Calculated properties

| crystal | space group | method | result |
|---|---|---|---|
| CeNaSe2 | R-3m | r2SCAN+rVV10 | sodium phonon band centre 139 1/cm; cerium phonon band centre 112 1/cm; selenium phonon band centre 125 1/cm |
| ErPdSb | F-43m | r²SCAN | erbium phonon band centre 110 1/cm; palladium phonon band centre 122 1/cm; antimony phonon band centre 131 1/cm |
| HfTiS6 | Pm | r2SCAN+rVV10 | hafnium phonon band centre 136 1/cm; titanium phonon band centre 248 1/cm; sulfur phonon band centre 258 1/cm |